Q: What does r2SCAN+rVV10 give for Co3CuAl4 (P3m1) (on the lattice of Co3CuIn4) (remark: doubtful: a control may not isolate what it is meant to, or may not be quite as described)?
A: The average nearest-neighbor distance ⟨dNN⟩ is 2.528 Å and the average first-shell bond length around the Al site is 2.853 Å.

Q: What does r2SCAN meta-GGA give for CrHfGe (Pnma, No. 62)?
A: The average spin moment ms per Cr site including the moments it induces is 2.66 μB.

Task: estimate the r2SCAN+rVV10 result for cubic BeS (110) with a monoclinic BiScO3 (010) overlayer.
Answer: shortest film–substrate distance 1.56 Å

Task: estimate the DFT (PBEsol) result for Ga2SeTe2 (Imm2, No. 44) (remark: without LO-TO splitting).
Answer: ω_max(Γ) 260 cm⁻¹

Task: estimate the r2SCAN meta-GGA result for C36 NbZn2 (P63/mmc).
Answer: plasma energy ħω_p along a 2.5 eV and ħω_p,c 2.5 eV

Task: estimate the r2SCAN meta-GGA result for FeSc3Ca (Pm-3m, No. 221).
Answer: electric field gradient (EFG) Vzz at calcium nuclei 0.00 ×10²¹ V/m², electric field gradient (EFG) Vzz at scandium nuclei -5.29 ×10²¹ V/m², (Vxx − Vyy)/Vzz at the Sc site 0.00, Sc quadrupolar coupling magnitude 28.2 MHz, highest pure quadrupole resonance frequency of scandium 6.03 MHz and electric field gradient (EFG) Vzz at iron nuclei 0.00 ×10²¹ V/m²

Task: estimate the HSE06 hybrid DFT result for Fe2AgRbCl8 (C2/m, No. 12).
Answer: largest sphere-integrated Fe moment magnitude 3.93 μB and largest sphere-integrated Cl moment magnitude 0.15 μB

Task: estimate the PBEsol+DMFT at 600 K with a fixed double counting result for CuCoMnGe2 (P3m1, No. 156) (double counting: fixed, bands: pbesol, kelvin: 600).
Answer: magnetic-ion contribution to the states at the poorer edge of the DMFT gap (0 if there is no gap or a wide band sets it) 0.00 %

Q: What does PET-OMat-S (machine-learned potential) give for V10PtRh (Pmma) (2 + 2 superlattice)?
A: The Hill-averaged shear modulus GH is 71.86 GPa, the polycrystalline Young's modulus (Hill) is 192.4 GPa, the Poisson's ratio νH in the Hill approximation is 0.339, the polycrystalline longitudinal elastic wave velocity vl is 5.977 km s⁻¹, the polycrystalline transverse sound velocity is 2.951 km s⁻¹ and the Debye temperature (elastic) is 413.8 K.

Task: estimate the r2SCAN+rVV10 result for cubic AlAs (110) with a monoclinic La2Si2O7 (011) overlayer.
Answer: work of separation 0.848 J/m², shortest film–substrate distance 1.80 Å and interface dipole Δ -1.12 eV

Q: What does r2SCAN shifted to the HSE06 gap give for BiTiTeO6 (P-31c)?
A: The direct optical absorption onset E_onset at 10 μm⁻¹ is 0.97 eV, the α at 589 nm (direct transitions only) is 48 per μm and the ideal PCE at 0.5 μm absorber thickness (direct transitions only) is 12.2 %.

Q: What does DFT (PBEsol) give for CdSiP2 (I-42d, No. 122)?
A: The G_iso is 40.4 GPa, the isotropic Young's modulus is 104 GPa, the Poisson's ratio (polycrystalline average) is 0.290, the elastic stiffness constant C11 is 124 GPa, the elastic stiffness constant C12 is 61.2 GPa and the elastic stiffness constant C13 is 66.9 GPa.

Task: estimate the r2SCAN meta-GGA result for Hf4C3N (Pm-3m, No. 221).
Answer: number of 5d electrons per hafnium atom in filled states 2.6, barycentre of the filled part of the Hf 5d band referenced to the Fermi energy -4.20 eV, number of 2p electrons per carbon atom in filled states 3.4, barycentre of the filled part of the C 2p band referenced to the Fermi energy -3.46 eV, number of 2p electrons per nitrogen atom in filled states 4.1 and barycentre of the filled part of the N 2p band referenced to the Fermi energy -5.03 eV

Task: estimate the r2SCAN meta-GGA result for ZrO2 (Pnma, No. 62) (600 K).
Answer: lattice thermal conductivity along the a axis within a single 100 nm grain 4.2 W m⁻¹ K⁻¹, b-axis lattice thermal conductivity of a single 100 nm grain 5.3 W m⁻¹ K⁻¹ and κL ∥ c (within one 100 nm grain) 4.3 W m⁻¹ K⁻¹

Q: What does N12 give for LuIn2BiTe4 (P2/m)?
A: The cell volume per atom is 33 Å^3/atom.

Task: estimate the HSE06 hybrid DFT result for Ni(Ta) in TaSmNaKO5 (P4/nmm, No. 129) (remark: 4f levels left out).
Answer: acceptor level (0/-1) above Ev 0.99 eV, acceptor level (0/-1) below Ec 4.09 eV, double acceptor level (-1/-2) above Ev 2.32 eV, double acceptor level (-1/-2) below Ec 2.76 eV, triple acceptor level (-2/-3) above Ev 3.45 eV and triple acceptor level (-2/-3) below Ec 1.62 eV

Task: estimate the r2SCAN with HSE06 band edges result for Zn(Ga) in monoclinic Ga2S3 (Cc, No. 9) (4a (0.16, 0.4, 0.49)) (remark: further charges may be stable).
Answer: emission bandwidth at 300 K for electron capture by a center of charge 0 0.37 eV

Q: What does HSE06+BSE give for BSiAsN4 (R3, No. 146)?
A: The binding energy of the first direct exciton is 1.098 eV, the lowest dipole-allowed exciton energy is 4.558 eV and the n_BSE(589 nm) is 2.033.

Task: estimate the r2SCAN meta-GGA result for BaLi2Si (001) (Pmmn, No. 59) (terminated by Ba over Si).
Answer: outward relaxation of surface Ba atoms relative to the slab center -0.51 Å

Q: What does vdW-DF-cx give for Zn2BaO3 (Immm, No. 71)?
A: The cell volume per atom is 13 Å^3/atom.

Q: What does r2SCAN meta-GGA give for Sc6CoBi2 (P-62m)?
A: The electric field gradient (EFG) Vzz at cobalt nuclei is 2.55 ×10²¹ V/m², the (Vxx − Vyy)/Vzz at the Co site is 0.00, the Co quadrupolar coupling magnitude is 25.8 MHz, the highest pure quadrupole resonance frequency of cobalt is 5.54 MHz, the electric field gradient (EFG) Vzz at bismuth nuclei is -1.73 ×10²¹ V/m² and the (Vxx − Vyy)/Vzz at the Bi site is 0.00.

Q: What does r2SCAN meta-GGA give for Ni9IrPt2 (P4/mmm)?
A: The B0 is 228 GPa.

Q: What does r2SCAN+rVV10 give for BiSc (P6_3/mmc, No. 194)?
A: The cell volume per atom is 27 Å^3/atom.

Q: What does DFT-LDA give for Pt2HfSc2 (P-3m1, No. 164)?
A: The formation energy per atom is -0.9 eV per atom.